Computed values

r2SCAN+rVV10 predicts that Ni3Zn (Pm-3m) has a net magnetisation of 1.43 μB per formula unit.